Crystal & Symmetry & Functional & Result \\
\hline
rhombohedral MnMo$_{3}$S$_{8}$ & R$\bar{3}$m, no. 166 & r2SCAN+rVV10 & volume of the unit cell (hexagonal axes) 661.8 Å³; number of formula units Z 3; volume per atom 18.38 Å³ \\
Hf6Os7Al16 & Fm-3m & DFT-PBEsol & volume of the unit cell (Z = 4) 1829 Å³; volume per atom 15.77 Å³ \\
monoclinic Zn$_{3}$BiClI$_{2}$ & Pm, no. 6 & r2SCAN+D4+SOC & volume of the unit cell 225.5 Å³; number of atoms in the cell 7 \\
Hf3Zr2Si4 & P21/c & DFT-r2SCAN & volume of the unit cell (18 atoms) 323.5 Å³; volume per atom 17.97 Å³ \\
trigonal AlB & P$\bar{3}$m1, no. 164 & DFT-r2SCAN & volume of the unit cell (Z = 6) 126.7 Å³ \\
triclinic KAgHgS$_{2}$ & P1, no. 1 & DFT-PBEsol & volume of the unit cell 530.6 Å³; number of formula units Z 4 \\
orthorhombic IrTeBr & Pmn2$_{1}$, no. 31 & r2SCAN+rVV10 & volume of the unit cell (Z = 2) 149.2 Å³ \\
zinc-blende MgS & - & WC & volume of the unit cell 183.9 Å³; number of atoms in the cell 8; volume per atom 22.99 Å³ \\
MgSiN2 & R3m & DFT (LDA) & volume of the unit cell (hexagonal axes, 12 atoms) 128.1 Å³; volume per atom 10.68 Å³ \\
tetragonal In$_{2}$GeSTe$_{2}$ & I4mm, no. 107 & DFT-PBEsol & volume of the unit cell (12 atoms) 309.1 Å³ \\
rhombohedral Zr$_{3}$NbS$_{8}$ & R$\bar{3}$m, no. 166 & rVV10 & volume of the unit cell (hexagonal axes) 814.4 Å³; number of atoms in the cell 36 \\
monoclinic CaNi$_{2}$Si$_{3}$ & C2/m, no. 12 & DFT-r2SCAN & volume of the unit cell (Z = 6) 522.7 Å³ \\
trigonal LuZr$_{3}$Al$_{8}$ & P3m1, no. 156 & N12 & volume of the unit cell (12 atoms) 213.4 Å³; volume per atom 17.78 Å³ \\
orthorhombic PdAg$_{5}$ & Cmmm, no. 65 & PET-MAD-S 1.6 (machine-learned potential) & volume of the unit cell 204.2 Å³; number of atoms in the cell 12; volume per atom 17.01 Å³ \\
monoclinic Sr$_{2}$Al$_{3}$GaSe$_{8}$ & Pm, no. 6 & MACE-MPA-0 (machine-learned potential) & volume of the unit cell 386.8 Å³; number of formula units Z 1 \\
LiY3S4 & Pm-3m & DFT-r2SCAN & volume of the unit cell 165.4 Å³; number of atoms in the cell 8; volume per atom 20.67 Å³ \\
monoclinic ZrGeSi$_{4}$N$_{8}$ & Pm, no. 6 & PET-MAD-S 1.6 (machine-learned potential) & volume of the unit cell (14 atoms) 165.0 Å³ \\
hexagonal Sc$_{5}$Pb$_{3}$ & P6$_{3}$/mcm, no. 193 & DFT-PBEsol & volume of the unit cell 377.0 Å³; number of atoms in the cell 16 \\
trigonal Ti$_{2}$Mo$_{2}$S$_{5}$Se$_{3}$ & P3m1, no. 156 & rVV10 & volume of the unit cell (12 atoms) 241.9 Å³ \\
AlB2-type MoB$_{2}$ & - & DFT-r2SCAN & volume of the unit cell (3 atoms) 26.27 Å³ \\
orthorhombic Rh$_{5}$PtAl$_{6}$ & Cmmm, no. 65 & DFT-PBEsol & volume of the unit cell (24 atoms) 320.2 Å³ \\
Cs2NH5 & Cm & B3PW91 & volume of the unit cell 349.2 Å³; number of formula units Z 2; volume per atom 21.82 Å³ \\
rhombohedral Rb$_{2}$Sr(TeO$_{3}$)$_{2}$ & R$\bar{3}$m, no. 166 & DFT-r2SCAN & volume of the unit cell (hexagonal axes, 33 atoms) 681.4 Å³; volume per atom 20.65 Å³ \\
orthorhombic AgHgSBr & Pmma, no. 51 & r2SCAN+rVV10 & volume of the unit cell (16 atoms) 417.0 Å³ \\
hexagonal La2O3 & P-3m1 & DFT-HSE06 & volume of the unit cell 81.65 Å³; number of atoms in the cell 5; volume per atom 16.33 Å³ \\
InN & - & revPBE+D3(BJ) & volume of the unit cell (Z = 2) 62.93 Å³ \\
tetragonal BaIn$_{6}$AlGa & P4mm, no. 99 & DFT-PBEsol & volume of the unit cell 230.9 Å³; number of atoms in the cell 9 \\
trigonal TiCo$_{2}$NiSi$_{5}$ & P3m1, no. 156 & DFT-PBEsol & volume of the unit cell 118.1 Å³; number of formula units Z 1 \\
GeCl3 & R-3 & SCAN+rVV10 & volume of the unit cell (hexagonal axes) 697.3 Å³; number of atoms in the cell 24 \\
BaAgAl3 & I4mm & DFT-PBEsol & volume of the unit cell (Z = 2) 227.5 Å³ \\
monoclinic CaFe$_{3}$ZnAl & P2/m, no. 10 & PET-OMat-S (machine-learned potential) & volume of the unit cell (Z = 1) 95.21 Å³; volume per atom 15.87 Å³ \\
Ba2SeH2 & I4/mmm & vdW-DF3-opt2 & volume of the unit cell (10 atoms) 238.3 Å³; volume per atom 23.83 Å³ \\